With r2SCAN, we obtain for Pd4Au3 (C2/m) a R at λ = 450 nm of 55 %, a R at λ = 550 nm of 60 %, a R at λ = 633 nm of 63 % and a R at λ = 650 nm of 64 %.
Calculations on V₆AuSb (Pm3̄) with r2SCAN yield a R at λ = 450 nm of 57 %, a R at λ = 550 nm of 59 %, a R at λ = 633 nm of 57 % and a R at λ = 650 nm of 57 %.
With r2SCAN, we obtain for Sr₂Pd₄CuP₃ (P4̄m2) a R at λ = 450 nm of 44 %, a R at λ = 550 nm of 51 %, a R at λ = 633 nm of 47 % and a R at λ = 650 nm of 47 %.
With r2SCAN, we obtain for MgHf₂Au₂ (P4/mbm) a R at λ = 450 nm of 53 %, a R at λ = 550 nm of 53 %, a R at λ = 633 nm of 59 % and a R at λ = 650 nm of 59 %.
With r2SCAN, we obtain for Ca₃ZnGa (Cmcm) a R at λ = 450 nm of 48 %, a R at λ = 550 nm of 60 %, a R at λ = 633 nm of 68 % and a R at λ = 650 nm of 69 %.
Calculations on Sc₂Zn₁₆Ge (R3m) with r2SCAN yield a R at λ = 450 nm of 66 %, a R at λ = 550 nm of 59 %, a R at λ = 633 nm of 60 % and a R at λ = 650 nm of 60 %.
Calculations on NiIr₅S₈ (F4̄3m) with r2SCAN yield a R at λ = 450 nm of 45 %, a R at λ = 550 nm of 35 %, a R at λ = 633 nm of 33 % and a R at λ = 650 nm of 32 %.
Calculations on Sr₃Ag₄Sn₄ (Immm) with r2SCAN yield a R at λ = 450 nm of 41 %, a R at λ = 550 nm of 45 %, a R at λ = 633 nm of 46 % and a R at λ = 650 nm of 45 %.
With r2SCAN, we obtain for Yb₃PbO (Pm3̄m) a R at λ = 450 nm of 42 %, a R at λ = 550 nm of 40 %, a R at λ = 633 nm of 40 % and a R at λ = 650 nm of 41 %.
With r2SCAN, we obtain for CaPdAs (Pnma) a R at λ = 450 nm of 36 %, a R at λ = 550 nm of 24 %, a R at λ = 633 nm of 18 % and a R at λ = 650 nm of 19 %.
With r2SCAN, we obtain for Mg₈PdAu₂ (C2/m) a R at λ = 450 nm of 72 %, a R at λ = 550 nm of 77 %, a R at λ = 633 nm of 74 % and a R at λ = 650 nm of 73 %.
With r2SCAN, we obtain for RhCu₈Zn₆ (R3̄) a R at λ = 450 nm of 54 %, a R at λ = 550 nm of 66 %, a R at λ = 633 nm of 70 % and a R at λ = 650 nm of 70 %.
With r2SCAN, we obtain for Ti₆IrCu (I4/mmm) a R at λ = 450 nm of 52 %, a R at λ = 550 nm of 55 %, a R at λ = 633 nm of 60 % and a R at λ = 650 nm of 60 %.
With r2SCAN, we obtain for ThCo₅ (P6/mmm) a R at λ = 450 nm of 60 %, a R at λ = 550 nm of 65 %, a R at λ = 633 nm of 62 % and a R at λ = 650 nm of 62 %.
Calculations on CaAg₃Ga₂ (Cmmm) with r2SCAN yield a R at λ = 450 nm of 60 %, a R at λ = 550 nm of 59 %, a R at λ = 633 nm of 64 % and a R at λ = 650 nm of 64 %.
With r2SCAN, we obtain for Pd₆SiBi₂ (Immm) a R at λ = 450 nm of 53 %, a R at λ = 550 nm of 57 %, a R at λ = 633 nm of 62 % and a R at λ = 650 nm of 63 %.
With r2SCAN, we obtain for Hf₂NiZn (P4/mmm) a R at λ = 450 nm of 48 %, a R at λ = 550 nm of 48 %, a R at λ = 633 nm of 48 % and a R at λ = 650 nm of 48 %.
With r2SCAN, we obtain for Cu₅ZnAl₄ (P4/mmm) a R at λ = 450 nm of 73 %, a R at λ = 550 nm of 74 %, a R at λ = 633 nm of 71 % and a R at λ = 650 nm of 71 %.
With r2SCAN, we obtain for Sc4Pd2PtAu (R-3m) a R at λ = 450 nm of 19 %, a R at λ = 550 nm of 39 %, a R at λ = 633 nm of 60 % and a R at λ = 650 nm of 62 %.
Calculations on Y₃Mg₂Pt₃ (P6₃/mcm) with r2SCAN yield a R at λ = 450 nm of 37 %, a R at λ = 550 nm of 59 %, a R at λ = 633 nm of 60 % and a R at λ = 650 nm of 61 %.
With r2SCAN, we obtain for Pd₄Ag₃Te (I4/mmm) a R at λ = 450 nm of 50 %, a R at λ = 550 nm of 56 %, a R at λ = 633 nm of 59 % and a R at λ = 650 nm of 59 %.
With r2SCAN, we obtain for Y₄Rh₃Pd (P4/mmm) a R at λ = 450 nm of 34 %, a R at λ = 550 nm of 43 %, a R at λ = 633 nm of 56 % and a R at λ = 650 nm of 58 %.
Calculations on YMo₃B₇ (Pnma) with r2SCAN yield a R at λ = 450 nm of 50 %, a R at λ = 550 nm of 51 %, a R at λ = 633 nm of 52 % and a R at λ = 650 nm of 52 %.
Calculations on Ta₇V₆ (R3̄m) with r2SCAN yield a R at λ = 450 nm of 61 %, a R at λ = 550 nm of 61 %, a R at λ = 633 nm of 60 % and a R at λ = 650 nm of 61 %.
With r2SCAN, we obtain for Sr₂Pd₄Sn₃Bi (P4̄m2) a R at λ = 450 nm of 36 %, a R at λ = 550 nm of 59 %, a R at λ = 633 nm of 69 % and a R at λ = 650 nm of 70 %.
With r2SCAN, we obtain for Ti₄Ru₅Ge (P4/mmm) a R at λ = 450 nm of 61 %, a R at λ = 550 nm of 57 %, a R at λ = 633 nm of 58 % and a R at λ = 650 nm of 57 %.
With r2SCAN, we obtain for Ca₂RuAl₃ (P6₃/mmc) a R at λ = 450 nm of 52 %, a R at λ = 550 nm of 56 %, a R at λ = 633 nm of 55 % and a R at λ = 650 nm of 55 %.
With r2SCAN, we obtain for Sc6Rh5Au (Cmmm) a R at λ = 450 nm of 29 %, a R at λ = 550 nm of 42 %, a R at λ = 633 nm of 55 % and a R at λ = 650 nm of 57 %.
Calculations on Ca₅Mg (P4/mmm) with r2SCAN yield a R at λ = 450 nm of 58 %, a R at λ = 550 nm of 73 %, a R at λ = 633 nm of 77 % and a R at λ = 650 nm of 77 %.
Calculations on Ca₂P (Fm3̄m) with r²SCAN+rVV10 yield a R at λ = 450 nm of 20 %, a R at λ = 550 nm of 18 %, a R at λ = 633 nm of 21 % and a R at λ = 650 nm of 22 %.
Calculations on PtAu₅ (Cmmm) with r2SCAN yield a R at λ = 450 nm of 54 %, a R at λ = 550 nm of 59 %, a R at λ = 633 nm of 63 % and a R at λ = 650 nm of 64 %.
Calculations on Ni2Cu8Au (C2/m) with r2SCAN yield a R at λ = 450 nm of 59 %, a R at λ = 550 nm of 64 %, a R at λ = 633 nm of 68 % and a R at λ = 650 nm of 68 %.